| formula | symmetry | system | theory | largest displacement of a host atom [Å] |
|---|---|---|---|---|
| ordered Sn0.5Si0.5SSe | C2 | neutral S vacancy, in-plane biaxial strain of +3%, (001)-oriented ({110} in the tetragonal setting), supercell size 30 atoms | PBEsol | 0.625 |